DFT results

Calculations on Ti2Ni3Bi3 (P3112) with r2SCAN+rVV10 yield a unit-cell volume of 927.4 Å³ and a number of atoms in the cell of 48.

Calculations on orthorhombic CdZnSn4O10 (#38) with MACE-MPA-0 (machine-learned potential) yield a unit-cell volume of 451.2 Å³ and a number of formula units Z of 2.

With r²SCAN, we obtain for NbPd2Al (P4/mmm) a unit-cell volume of 60.36 Å³, a number of atoms in the cell of 4 and a volume per atom of 15.09 Å³.

Calculations on monoclinic lanthanum tungsten nitride (#12) with r²SCAN yield a unit-cell volume (Z = 4) of 320.3 Å³.

With rev-vdW-DF2, we obtain for monoclinic selenium (#12) a unit-cell volume (16 atoms) of 456.0 Å³ and a volume per atom of 28.50 Å³.

With AM05, we obtain for tetragonal K2RuO2Cl4 (#139) a unit-cell volume (18 atoms) of 439.3 Å³ and a volume per atom of 24.41 Å³.

With r²SCAN, we obtain for orthorhombic SrYAgSe3 (#63) a unit-cell volume (Z = 4) of 618.9 Å³.

With EAM (force field), we obtain for dhcp gold a unit-cell volume of 68.03 Å³, a number of atoms in the cell of 4 and a volume per atom of 17.01 Å³.

Calculations on monoclinic Rb2BeTiO4 (#9) with r2SCAN+rVV10 yield a unit-cell volume (Z = 4) of 475.8 Å³ and a volume per atom of 14.87 Å³.

With GGA-PBE, we obtain for rhombohedral RbLaSe2 (#166) a unit-cell volume (hexagonal axes, 12 atoms) of 416.9 Å³.

Calculations on MnAg10O2 (R-3m) with r²SCAN yield a unit-cell volume (hexagonal axes, 39 atoms) of 612.3 Å³.

Calculations on hexagonal V3AlC2 (#194) with r²SCAN yield a unit-cell volume of 130.6 Å³, a number of atoms in the cell of 12 and a volume per atom of 10.88 Å³.

Calculations on NaZnSeH (R-3m) with LDA yield a unit-cell volume (hexagonal axes, 24 atoms) of 403.2 Å³.

With r²SCAN, we obtain for Co3SnO6 (P2/m) a unit-cell volume (10 atoms) of 102.3 Å³.

Calculations on rhombohedral Bi2Sb2Te3Se3 (#160) with r2SCAN+rVV10 yield a unit-cell volume (hexagonal axes) of 930.0 Å³ and a number of formula units Z of 3.

Calculations on trigonal Lu6O7S2 (#164) with r²SCAN yield a unit-cell volume (15 atoms) of 216.2 Å³.

With GGA-PBEsol, we obtain for orthorhombic cobalt oxide hydroxide (#58) a unit-cell volume (8 atoms) of 53.68 Å³.

With PET-MAD-S 1.6 (machine-learned potential), we obtain for tetragonal SrPd2As2 (#139) a unit-cell volume (10 atoms) of 198.7 Å³ and a volume per atom of 19.87 Å³.

Calculations on monoclinic Mg2Rh2Ga3 (#12) with r²SCAN yield a unit-cell volume of 232.1 Å³ and a number of atoms in the cell of 14.

With r2SCAN+D3, we obtain for rhombohedral Bi2TeS2 (#166) a unit-cell volume (hexagonal axes) of 433.6 Å³ and a number of atoms in the cell of 15.

With PET-OMat-S (machine-learned potential), we obtain for trigonal In4Al4AsN7 (#156) a unit-cell volume (16 atoms) of 233.6 Å³.

Calculations on YCuOSe (P4/nmm) with r²SCAN yield a unit-cell volume (8 atoms) of 131.0 Å³.

With PET-OMat-S (machine-learned potential), we obtain for trigonal Ta2VSiC4 (#156) a unit-cell volume of 101.2 Å³, a number of atoms in the cell of 8 and a volume per atom of 12.65 Å³.

Calculations on monoclinic Hf5ZrCo2 (#8) with HSE yield a unit-cell volume of 311.9 Å³, a number of atoms in the cell of 16 and a volume per atom of 19.49 Å³.